With DFT-r2SCAN, we obtain for tetragonal Y4Al2O in I4/mmm, tetragonal a R(450 nm) of 47 %, a R(550 nm) of 45 %, a R(633 nm) of 54 % and a R(650 nm) of 54 %.
Calculations on orthorhombic InSbSe in Pbam, orthorhombic (temperature: 300, doping: 20) with DFT-r2SCAN yield a complexity factor (n-type, 10²⁰ carriers/cm³, 300 K) of 1.6, a thermoelectric power factor (PF) anisotropy ratio, best/worst axis, with electron doping optimized for the best axis (T = 300 K) of 1.6, a p-type Fermi surface complexity factor Nv*K* at 10²⁰ cm⁻³ and 300 K of 1.7 and a peak σS² along the most favourable axis relative to σS² along the least favourable axis at equal p-type doping (300 K) of 5.3.
With DFT-r2SCAN, we obtain for LiRhCd2 in Fm-3m a 4d-projected local density of states at the Fermi level per eV per rhodium atom of 0.50 and a 4d-projected local density of states at the Fermi level per eV per cadmium atom of 0.010.
Calculations on n-type conduction in monoclinic NH4AsO2 in P2_1/c, monoclinic with HSE06 + SOC yield a maximum S²σ/τ at room temperature of 17 ×10¹⁰ W/(m K² s), a maximum S²σ/τ at 600 K of 39 ×10¹⁰ W/(m K² s) and a maximum S²σ/τ at 900 K of 58 ×10¹⁰ W/(m K² s).
With DFT-r2SCAN, we obtain for A-type Y2O3 a shear modulus μ of 52.1 GPa, a tensile modulus of 140 GPa, a Poisson's ratio (μ) of 0.35, a crystallographic density Dx of 5.54 g cm⁻³, a B of 147 GPa and a universal anisotropic index of 5.5. Experiment gives Y2O3 (Ia-3) a shear modulus of 65 GPa, a Poisson's ratio of 0.31 (ceramic), a density of 5.01 g/cm³ (theoretical density) and a bulk modulus of 145 GPa. Experiment gives Y2O3 (cubic, Ia-3) a Young's modulus of 179 GPa (ceramic).
Calculations on the 99Ru Mössbauer spectrum of RbSrRu2O8 in C2/m with DFT-r2SCAN yield a Ru IS vs. Ru metal of 0.61 mm/s, a Ru quadrupole coupling constant of -0.22 mm/s, an EFG Vzz (Ru) of -2.90 ×10²¹ V/m² and a Ru-site field-gradient asymmetry parameter of 0.01.
With r2SCAN+rVV10, we obtain for monoclinic SrPb2O2I2 in C2/m, monoclinic ((001) biaxial strain, ε∥ = +3%, ε⊥ = 0) a ⟨dNN⟩ of 2.561 Å, a shortest I–X distance (X in the first shell) of 3.260 Å and a longest I bond length in the first coordination shell of 3.260 Å.
With DFT-HSE06, we obtain for CdZnSSe in P3m1 (-2.4% biaxial strain in the (0001) plane) a minimum optical phonon frequency ω_min at the Γ point (imaginary modes negative) of 26.50 cm^-1.